Calculated properties

| compound | space group | functional | remark | result |
|---|---|---|---|---|
| Sc₆Ga₂N | Fm3̄m | r2SCAN | - | cell volume 676.1 Å³; number of atoms in the cell 36 |
| CaCu2SiS4 | Pc | r2SCAN | - | cell volume 321.9 Å³; number of atoms in the cell 16 |
| La₃MnSi₅ | P6̄2m | r2SCAN | - | cell volume 197.0 Å³; number of formula units Z 1 |
| YMnSi | P4/nmm | SevenNet-0 (machine-learned potential) | - | cell volume 110.4 Å³; number of atoms in the cell 6 |
| Cu₂TiO₃ | Cm | HSE06 | - | cell volume 282.2 Å³; number of atoms in the cell 24 |
| MnInGaTe₄ | I4̄ | PBEsol | not the ground state | cell volume (14 atoms) 440.8 Å³ |
| Fe₂Pt₆CuAg | Cm | EAM (force field) | - | cell volume 275.7 Å³; number of atoms in the cell 20; volume per atom 13.79 Å³ |
| Si₃GeO₈ | C2 | rigid-ion Morse (force field) | - | cell volume 347.7 Å³; number of formula units Z 2; volume per atom 14.49 Å³ |
| BaLa₂TiO₆ | C2/m | MACE-MPA-0+D3(BJ) (machine-learned potential) | - | cell volume 312.9 Å³; number of formula units Z 2 |
| Ag₂Se₃ | R3̄m | r2SCAN+D3(BJ)-ATM+SOC | - | cell volume (hexagonal axes, Z = 3) 307.2 Å³ |
| NbSi | Cmcm | r2SCAN | - | cell volume 122.8 Å³; number of atoms in the cell 8 |
| MnFeNi₂ | I4̄m2 | MACE-MPA-0 (machine-learned potential) | - | cell volume (Z = 2) 93.12 Å³ |